DFT results

According to r2SCAN, Au4Sr [C2/m, No. 12] has a real part of the dielectric function at 633 nm of -6.4 and an imaginary permittivity ε″ at 633 nm of 12.
At the r2SCAN level, Pt6RhZr [P4/mmm, No. 123] shows a real part of the dielectric function at 633 nm of 2.2 and an imaginary permittivity ε″ at 633 nm of 36.
According to r2SCAN+rVV10, BaBiPt2Sn [P2_1/m, No. 11] has a real part of the dielectric function at 633 nm of -4.3 and an imaginary permittivity ε″ at 633 nm of 15.
According to r2SCAN, Mg15Sr2Zn2 [R-3m, No. 166] has a real part of the dielectric function at 633 nm of -24 and an imaginary permittivity ε″ at 633 nm of 17.
According to r2SCAN, MoNi3Zn2 [P4/mmm, No. 123] has a real part of the dielectric function at 633 nm of -7.0 and an imaginary permittivity ε″ at 633 nm of 24.
At the r2SCAN level, HfZn3Zr [Cmcm, No. 63] shows a real part of the dielectric function at 633 nm of 0.06 and an imaginary permittivity ε″ at 633 nm of 13.
According to r2SCAN+rVV10, Bi2GaSr [P4/nmm, No. 129] has a real part of the dielectric function at 633 nm of 12 and an imaginary permittivity ε″ at 633 nm of 22.
According to r2SCAN, beta-FeB [Pnma] has a real part of the dielectric function at 633 nm of -0.07 and an imaginary permittivity ε″ at 633 nm of 23.
According to r2SCAN, MgSe2Y [R3m, No. 160] has a real part of the dielectric function at 633 nm of 9.3 and an imaginary permittivity ε″ at 633 nm of 4.4.
At the r2SCAN level, IrTi6Zn5 [Cmmm, No. 65] shows a real part of the dielectric function at 633 nm of -2.1 and an imaginary permittivity ε″ at 633 nm of 24.
According to r2SCAN, Nb4SiBi2 [I4/mcm] has a real part of the dielectric function at 633 nm of 8.2 and an imaginary permittivity ε″ at 633 nm of 23.
At the r2SCAN level, TaW [Fd-3m] shows an imaginary permittivity ε″ at 633 nm of 22.